Ta2Ni9Sn (P4/mmm) by DFT-r2SCAN → unit cell volume (12 atoms) 147.0 Å³
TiGe (P63/mmc) by PET-MAD-S 1.6 (machine-learned potential) → unit cell volume 87.03 Å³, number of formula units Z 2, volume per atom 21.76 Å³